Computed values

- In2(SO4)3·5H2O (space group P-1): r²SCAN+rVV10 Bader partial charge averaged over In sites 2.15 e, Bader partial charge averaged over H sites 0.66 e, Bader partial charge averaged over S sites 4.10 e, Bader partial charge averaged over O sites -1.37 e